compound & symmetry & system & observed & method & remark & result \\
\hline
Sr2BiVO6 & Cmc21 & electrons & - & r2SCAN + spin-orbit coupling & - & thermopower at 300 K for a doping level of 1e+18 cm⁻³ -611 μV K⁻¹; thermopower at 300 K for a doping level of 1e+19 cm⁻³ -413 μV K⁻¹; thermopower at 300 K for a doping level of 1e+20 cm⁻³ -216 μV K⁻¹; thermopower at 300 K for a doping level of 1e+21 cm⁻³ -31 μV K⁻¹ \\
In2Se3-oct/BiBrTe bilayer & - & - & - & HSE06 with r2SCAN's spin-orbit shift & - & calculated band gap E$_{g}$ of the top layer 1.50 eV \\
Zn$_{0.25}$Mg$_{0.75}$S$_{0.8125}$Se$_{0.1875}$/Ge heterostructure, coherently strained to (110)-oriented Ge & - & - & - & HSE06 + spin-orbit coupling & this method failed a lab check: barrier for electrons & ΔE$_{c}$ (second layer relative to the first layer) -0.331 eV \\
amorphous SiO2/largely crystalline HfO2 with an oxide layer of B & - & - & - & DFT (r2SCAN) & a learned potential made the glass & ΔVt -0.070 V; change in thickness on adding the layer 2.224 Å; energy per cation with respect to the bulk crystalline oxide 0.133 eV \\
ordered ZnTe$_{0.5}$Se$_{0.5}$ & I-42d, no. 122 & interstitial hydrogen atom (H$_{i}$), Δμ at the growth limit of lowest defect ΔH$_{f}$ & - & r2SCAN+rVV10 with HSE06 band edges & - & E$_{f}$(q = +1, E$_{F}$ = E$_{VBM}$) 1.12 eV; E$_{f}$(q = -1, E$_{F}$ = E$_{VBM}$) 3.41 eV \\
strontium nickel titanium oxide (SrNi$_{2}$Ti$_{2}$O$_{7}$) & Fmm2, no. 42 & - & - & r2SCAN+U & - & ΔE to next VB (same spin) 0.01 eV \\
La2ZnSn2 & C2/m & - & - & DFT (r2SCAN) & - & Sn 5s orbital occupancy per atom 1.4; barycentre of the filled part of the Sn 5s band referenced to the Fermi energy -7.49 eV; Sn 5p orbital occupancy per atom 3.0; barycentre of the filled part of the Sn 5p band referenced to the Fermi energy -2.21 eV \\
TiTa2W & P4/mmm & on the lattice of TiTa2Cr & - & SevenNet-l3i5 (machine-learned potential) & - & softest optical mode frequency at q = 0 (negative if unstable) 93.59 cm-1 \\
bismuth scandium oxide (BiScO$_{4}$) & Cmmm, no. 65 & tin incorporated on the bismuth sublattice (Sn$_{Bi}$) & - & hybrid DFT (HSE06) & further charges may be stable & (0/−) acceptor level above the valence band 0.73 eV; (0/−) acceptor level below the conduction band 1.02 eV \\
Ti-Ni-In compound Ti$_{5}$Ni$_{4}$In & P4/m, no. 83 & - & - & DFT (r2SCAN) & - & Ti 3d orbital occupancy per atom 2.9; barycentre of the filled part of the Ti 3d band referenced to the Fermi energy -1.91 eV; Ni 3d orbital occupancy per atom 8.8; barycentre of the filled part of the Ni 3d band referenced to the Fermi energy -2.52 eV; In 5s orbital occupancy per atom 1.2; barycentre of the filled part of the In 5s band referenced to the Fermi energy -6.48 eV \\
tetragonal BaTiO$_{3}$ & P4mm, no. 99 & conduction-band electrons & - & r2SCAN + spin-orbit coupling & - & thermopower at 900 K for a doping level of 1e+18 cm⁻³ -675 μV K⁻¹; thermopower at 900 K for a doping level of 1e+19 cm⁻³ -477 μV K⁻¹; thermopower at 900 K for a doping level of 1e+20 cm⁻³ -281 μV K⁻¹; thermopower at 900 K for a doping level of 1e+21 cm⁻³ -105 μV K⁻¹ \\
ordered MoTe$_{1.25}$S$_{0.75}$ & Cm, no. 8 & - & - & r2SCAN+rVV10 & - & mass per unit volume 6.749 g/cm3; mean nearest-neighbor separation 2.534 Å; lattice parameter along the a axis 28.09 Å; length of lattice vector b 3.395 Å; c-axis lattice parameter 5.837 Å; angle between the a and c axes of the conventional cell 98.72 deg \\
rubidium lithium arsenide (Rb$_{2}$LiAs) & Cmcm, no. 63 & - & - & r2SCAN + spin-orbit coupling & - & valence-band spin splitting Δ$_{v}$ 0.00 meV; VB spin-splitting coefficient α 0.00 eV Å; conduction band spin-splitting energy 0.00 meV; spin-splitting strength α in the conduction band 0.00 eV Å \\
Mg-Ir-Ga compound MgIrGa$_{2}$ & P2$_{1}$/c, no. 14 & - & - & DFT (r2SCAN) & - & Ir 5d orbital occupancy per atom 8.2; iridium 5d band centre (filled states only, valence band top at zero) -3.29 eV; Ga 4s orbital occupancy per atom 1.2; gallium 4s band centre (filled states only, valence band top at zero) -7.18 eV; Ga 4p orbital occupancy per atom 2.4; gallium 4p band centre (filled states only, valence band top at zero) -4.03 eV \\
PrPmV2O8 & I-4m2 & - & - & DFT (r2SCAN) & - & E$_{form}$ -3.2 eV/atom \\
Y-Ir-In compound Y$_{3}$Ir$_{8}$In & R3m, no. 160 & - & - & DFT (r2SCAN) & - & In 5p orbital occupancy per atom 2.0; barycentre of the filled part of the In 5p band referenced to the Fermi energy -4.10 eV \\
Li-Ir-Ni-Ga compound LiIrNiGa & F-43m, no. 216 & - & - & PET-OMat-S (machine-learned potential) & - & Hill shear modulus 67.61 GPa; polycrystalline Young's modulus (Hill) 177.0 GPa; elastic tensor component C$_{11}$ 209.8 GPa; elastic tensor component C$_{12}$ 126.8 GPa; elastic tensor component C$_{44}$ 93.76 GPa; polycrystalline Poisson's ratio ν (Hill average) 0.309 \\
Ti-In compound Ti$_{2}$In & I4/mmm, no. 139 & - & - & DFT (r2SCAN) & - & resistivity × MFP, worst axis 41.1 ×10⁻¹⁶ Ω m² \\
LaDy3S6 & P21/m & - & - & DFT (r2SCAN) & - & Dy–S nearest-neighbor distance 2.66 Å; La–S nearest-neighbor distance 2.94 Å \\
Ag-Ga compound Ag$_{5}$Ga$_{2}$ & C2/c, no. 15 & - & - & DFT (r2SCAN) & - & Ag–Ga nearest-neighbor distance 2.79 Å \\
Sc3As2Te & P63/mmc & - & - & DFT (r2SCAN) & - & ρ(300 K) 21 μΩ cm \\
Si & Cm & - & Si (Fd-3m): hole mass 0.49 m_e (300 K) & DFT (r2SCAN) & - & density of states effective mass for electrons 0.61 m0; effective density of states for electrons at T = 300 K 1.2e+19 cm⁻³; energy separation to the next conduction band 0.51 eV; effective mass of holes 0.48 m0; hole DOS mass m$_{dh}$ 0.84 m0; VB effective density of states at 300 K 1.9e+19 cm⁻³ \\
lanthanum tin oxide (La$_{2}$SnO$_{5}$) & Pnma, no. 62 & - & - & r2SCAN + spin-orbit coupling & - & valence-band spin splitting Δ$_{v}$ 0.00 meV; VB spin-splitting coefficient α 0.00 eV Å; conduction band spin-splitting energy 0.00 meV; spin-splitting strength α in the conduction band 0.00 eV Å \\
beta-Ge$_{3}$N$_{4}$ & P6$_{3}$/m, no. 176 & under an applied pressure of 5 GPa & - & r2SCANh & - & calculated E$_{gap}$ 3.9 eV \\